We ran HSE06+D3 on Sn3LaKTe5 (R3m) and found that its net magnetization is 0.0 μB/atom.
We ran DFT (r2SCAN) on BaSb2O6 (barium metaantimonate) (P4/mmm) and found that its lowest zone-center optical phonon frequency (negative if imaginary) is 122.9 cm^-1.
When GaIn2Sc2N5 (Immm) is calculated with hybrid DFT (HSE06), the calculated Eg^dir is 2.152 eV.
We ran DFT (r2SCAN) on Cu5As2 (Ibam) and found that its Cu 3d electron count per atom (filled states) is 9.7, its centroid of the occupied Cu 3d PDOS (EF = 0) is -3.37 eV, its As 4s electron count per atom (filled states) is 1.7, its centroid of the occupied As 4s PDOS (EF = 0) is -11.83 eV, its As 4p electron count per atom (filled states) is 4.2 and its centroid of the occupied As 4p PDOS (EF = 0) is -4.55 eV.